First-principles data

| formula | space group | case | theory | remark | result | experiment |
|---|---|---|---|---|---|---|
| K<sub>2</sub>GaCoO<sub>4</sub> | No. 6 | - | LC-ωPBE | - | max. atomic spin moment m<sub>s</sub> 1.806 μ_B | - |
| Sc<sub>2</sub>AsSe | No. 59 | - | r²SCAN | - | Fermi-level DOS projected onto Sc 3d orbitals (per eV per Sc atom) 0.65; Fermi-level DOS projected onto As 4s orbitals (per eV per As atom) 0.003; Fermi-level DOS projected onto As 4p orbitals (per eV per As atom) 0.051; Fermi-level DOS projected onto Se 4p orbitals (per eV per Se atom) 0.053 | - |
| La<sub>2</sub>ZrO<sub>5</sub> | No. 62 | - | r²SCAN | - | average frequency weighted by the La partial VDOS 131 cm⁻¹; average frequency weighted by the Zr partial VDOS 226 cm⁻¹; average frequency weighted by the O partial VDOS 370 cm⁻¹ | - |
| C14H18O6 | P-1 | - | r2SCAN+rVV10 shifted to the HSE06 gap | - | long-wavelength refractive index 1.68; high-frequency dielectric constant ε<sub>∞</sub> 2.83; 589 nm refractive index 1.71; long-wavelength birefringence 0.258; 589 nm birefringence 0.284; Abbe value 31 | - |
| AgCu<sub>5</sub>F<sub>12</sub> | No. 2 | - | r²SCAN | - | net magnetic moment μ 0.00 μB per atom | - |
| Ba<sub>4</sub>GaSb<sub>4</sub> | No. 137 | - | r2SCAN+rVV10 | - | unscreened plasma energy of the conduction electrons 1.80 eV; lowest-energy plasmon 9.95 eV; total solar absorptance of an opaque surface 70 %; daylight transmission at 10 nm thickness 49 %; spectral extent of optical hyperbolicity 0.00 eV; mean interband ε″ (800–2500 nm) 4.6 | - |
| TiSnO<sub>3</sub> | No. 11 | - | r2SCAN+rVV10 and r2SCAN | - | dimensionless Fröhlich coupling strength for electrons 4.24; polaron binding energy for electrons 261 meV; hole Fröhlich parameter α<sub>h</sub> 2.78; binding energy E<sub>pol</sub> of a hole polaron 167 meV; mean longitudinal optical phonon energy 58 meV | - |
| Sn<sub>3</sub>NO<sub>4</sub>F<sub>3</sub> | No. 146 | at 10 GPa | PBEsol | - | lowest zone-centre optic mode frequency (negative when imaginary) 70.68 cm⁻¹ | - |
| Ba<sub>2</sub>PO<sub>3</sub>N | No. 62 | at 300 K | r²SCAN | - | 100 × F<sub>cubic</sub>/F<sub>harmonic</sub> at classical thermal displacements 15; percent of heat-carrying phonon scattering due to four-phonon processes 20; percent of lattice heat conduction due to interband phonon tunneling 20 | - |
| CaIrIn5 | P4/mmm | - | r²SCAN | - | closest Ir–In contact distance 2.77 Å; minimum In–In interatomic distance 2.97 Å; closest Ca–In contact distance 3.25 Å | - |
| cubic BeSe(110) covered by orthorhombic Zn<sub>2</sub>SnO<sub>4</sub>(100) [spinel (110)] | - | - | r2SCAN+rVV10 | - | work per unit area to separate the interface into two free surfaces 1.41 J/m²; shortest interfacial contact distance 1.54 Å; dipole-induced potential shift at the interface -0.284 eV | - |
| Sr2Cu4Sn3Ge | P-4m2 | - | r²SCAN | - | D(E<sub>F</sub>) 0.39 per eV per atom | - |
| CaCu<sub>3</sub>MnTc<sub>3</sub>O<sub>12</sub> | No. 148 | - | r2SCAN+U | - | volume per atom 10.3 Å³/atom | - |
| KB<sub>6</sub> | No. 221 | - | vdW-DF3-opt2 | - | theoretical energy band gap 0.00 eV | - |
| ordered Mg<sub>0.5</sub>Cd<sub>0.5</sub>GeP<sub>2</sub> | No. 82 | - | PBEsol | - | volume per atom 22.0 Å³/atom | - |
| AgVF<sub>6</sub> | No. 132 | (102) surface, terminated by F over F and F | r²SCAN | - | direction-averaged surface stress (tensile positive) 0.5 N/m | - |
| CuAlSSe | No. 24 | +3% biaxial strain in the (010) plane, other dimensions held | SevenNet-l3i5 (machine-learned potential) | - | strain energy 16.78 meV per atom; avg. in-plane stress (+ = tension) 4.149 GPa | - |
| Sb<sub>2</sub>Te<sub>2</sub>S | No. 166 | at 300 K | r2SCAN+rVV10 | - | median velocity of phonons carrying heat along the worst-conducting direction 1.1 km s⁻¹; median lifetime of the phonons responsible for heat conduction along the hardest heat-flow direction 50 ps | - |
| LiEuMo2O8 | P2/c | - | r²SCAN | - | europium site moment 5.92 μ_B | - |
| KSn<sub>2</sub>Br<sub>5</sub> | No. 140 | - | r2SCAN+rVV10 | - | net magnetic moment μ 0.00 μB per atom | - |
| GaS | No. 12 | - | rVV10 | without LO-TO splitting | highest phonon wavenumber at q = 0 (without LO–TO splitting) 350 cm⁻¹ | GaS (β, P63/mmc): highest zone-centre phonon 360.6 cm⁻¹ (single crystal, 298 K, A1g, highest Raman-active mode, Raman scattering) |
| Sn<sub>6</sub>SbAs<sub>2</sub>Te<sub>3</sub> | No. 12 | - | r2SCAN+rVV10 | - | average Bader charge of Sn 0.63 e; average Bader charge of Sb -0.42 e; average Bader charge of As -0.80 e; average Bader charge of Te -0.58 e | - |
| Ag2CdSiSe3S | Cm | - | r2SCAN and r2SCAN+rVV10 | - | high-frequency dielectric constant ε<sub>∞</sub> 6.84; lattice contribution to the static dielectric constant 3.04; RI 2.62; birefringence 0.070; normal-incidence reflectance below the band gap 0.200; electronic contribution to the polarizability 30.7 Å³ per formula unit | - |
| tetragonal BaTiO<sub>3</sub>(100) covered by body-centered cubic Mo(110) | - | - | r2SCAN+rVV10 with HSE06 band edges | this method failed a lab check: a barrier's change between two metals on one substrate | n-type Schottky barrier height 0.203 eV; p-type Schottky barrier height 3.08 eV | - |
| Aurivillius-phase SrBi<sub>2</sub>Ta<sub>2</sub>O<sub>9</sub> | No. 36 | conduction-band electrons | HSE06 with spin–orbit coupling | - | peak relaxation-time-normalized power factor at 300 K 6.1 ×10¹⁰ W/(m K² s); peak relaxation-time-normalized power factor at 600 K 17 ×10¹⁰ W/(m K² s); peak relaxation-time-normalized power factor at 900 K 30 ×10¹⁰ W/(m K² s) | - |
| BaGaNbO<sub>5</sub> | No. 15 | - | PBEsol | - | bulk modulus B 117 GPa | - |
| ordered Sb<sub>2</sub>Te<sub>0.5</sub>S<sub>2.5</sub> | No. 31 | - | r2SCAN+D4 | - | effective hole mass m<sub>h</sub>* along the direction of largest mass 1.07 m0; energy separation between the highest and second-highest valence bands at the VBM k-point 0.30 eV; minimum energy spacing between the highest and second-highest valence bands near the band edge 0.14 eV; splitting between the spin-up and spin-down valence band maxima 0.00 eV | - |
| Y<sub>3</sub>Au<sub>3</sub>Bi<sub>4</sub> | No. 220 | temperature: 300, bands: hse06, carriers: holes, doping: 19 | strained cells' stresses (r2SCAN+rVV10) | - | longitudinal elastic modulus (AMSET input) 133 GPa | - |
| RbBa4F10 | I4/mmm | - | r²SCAN | - | average Bader charge of Rb 0.91 e; average Bader charge of Ba 1.72 e; average Bader charge of F -0.78 e | - |
| Ni<sub>7</sub>Pt<sub>4</sub>Ge | No. 8 | - | r²SCAN | - | per-atom electron population of the occupied Ni(3d) states 8.8; centre of gravity of the occupied Ni 3d states with respect to the Fermi energy -2.05 eV; per-atom electron population of the occupied Pt(5d) states 9.0; centre of gravity of the occupied Pt 5d states with respect to the Fermi energy -3.80 eV; per-atom electron population of the occupied Ge(4s) states 1.5; centre of gravity of the occupied Ge 4s states with respect to the Fermi energy -9.91 eV | - |
| ordered Rb<sub>0.5</sub>Na<sub>0.5</sub>BH<sub>4</sub> | No. 156 | - | r²SCAN | - | volume per atom 12.1 Å³/atom | - |
| CaBi<sub>2</sub>Ta<sub>2</sub>O<sub>9</sub> | No. 36 | at 300 K | r²SCAN | - | κ<sub>L</sub> ∥ a (within one 100 nm grain) 0.83 W/mK; lattice thermal conductivity along the b axis within a single 100 nm grain 1.8 W/mK; lattice thermal conductivity along the c axis within a single 100 nm grain 1.8 W/mK | - |